CaSc2S4 (calcium scandium sulfide) (#62), S(i); DFT-HSE06 (remark: further charges may be stable); transition level above valence band (0/-2) 2.05 eV; transition level below conduction band (0/-2) 0.22 eV
YAl7N8 (Cm), interstitial H; DFT-HSE06; transition level above valence band (+1/-1) 3.06 eV; transition level below conduction band (+1/-1) 1.47 eV
tetragonal zirconium(IV) oxide, Ni(Zr); r2SCAN with HSE06 band edges (remark: further charges may be stable); transition level above valence band (-1/-2) 2.32 eV; transition level below conduction band (-1/-2) 3.39 eV
ScRhF6 (scandium rhodium fluoride) (#148), V(F); r2SCAN with HSE06 band edges; transition level above valence band (+1/0) 1.63 eV; transition level below conduction band (+1/0) 2.69 eV; transition level above valence band (0/-1) 3.68 eV; transition level below conduction band (0/-1) 0.65 eV
Cu2Ga2S3Se (#5), F(S), crystallographic site 4c, frac. coords. [0.25, 0.24, 0.25]; r2SCAN with HSE06 band edges; transition level above valence band (+1/-1) 1.27 eV; transition level below conduction band (+1/-1) 0.66 eV
CdZnSe2 (I-42d), Li on Cd's site; DFT-HSE06 (remark: further charges may be stable); transition level above valence band (+1/-1) 0.07 eV; transition level below conduction band (+1/-1) 1.83 eV
AsNaO9W2 (#19), H(i); DFT-HSE06 (remark: further charges may be stable); transition level above valence band (+1/0) 3.20 eV; transition level below conduction band (+1/0) 0.02 eV
Zn2SnSiN4 (Pmn21), N vacancy, site 2a at 0 0.68 0.33; DFT-HSE06; transition level above valence band (+2/+1) 0.09 eV; transition level below conduction band (+2/+1) 2.47 eV; transition level above valence band (+1/0) 2.52 eV; transition level below conduction band (+1/0) 0.03 eV
barium trisulfide (#113), V(S), crystallographic site 4e, x/a = 0.18, y/b = 0.68, z/c = 0.48; DFT-HSE06 (remark: further charges may be stable); transition level above valence band (+1/0) 0.16 eV; transition level below conduction band (+1/0) 2.32 eV
4H-carborundum, nearest-neighbor F(C)–P(C) pair; DFT-HSE06 (remark: F_C–P_C(+4) may not be converged); transition level above valence band (+4/+2) 0.21 eV; transition level below conduction band (+4/+2) 2.93 eV
sinoite (disilicon dinitride oxide), Ta(i); r2SCAN with HSE06 band edges (remark: further charges may be stable); transition level above valence band (+4/+3) 0.25 eV; transition level below conduction band (+4/+3) 6.36 eV; transition level above valence band (+3/+2) 2.05 eV; transition level below conduction band (+3/+2) 4.55 eV
hafnium zirconate (#7), nearest-neighbor H(i)–O(i) pair, compositionally ordered alloy; PBE0; transition level above valence band (+1/-1) 2.36 eV; transition level above valence band (-1/-3) 4.59 eV
Mg(NH3)2Cl2 (C2/m), Cl vacancy; r2SCAN+rVV10 with HSE06 band edges (remark: The perfect crystal gains by a distortion that a defect or a carrier set off in another calculation, so it is probably unstable at 0 K, and these numbers are for the undistorted form); transition level above valence band (+1/0) 4.69 eV; transition level below conduction band (+1/0) 1.68 eV; transition level above valence band (0/-1) 5.57 eV; transition level below conduction band (0/-1) 0.80 eV
GaNO2Zn2 (#36), V(N); DFT-HSE06; transition level above valence band (+3/+1) 0.67 eV; transition level below conduction band (+3/+1) 1.97 eV
Li4O5Se (#15), Tm(Li), Wyckoff site 8f, x = 0.11, y = 0.17, z = 0.44; r2SCAN with HSE06 band edges (remark: further charges may be stable; 4f levels left out); transition level above valence band (+2/0) 2.48 eV; transition level below conduction band (+2/0) 2.32 eV
Cd4OS3 (#31), N(O); DFT-HSE06; transition level above valence band (0/-1) 0.89 eV; transition level below conduction band (0/-1) 0.87 eV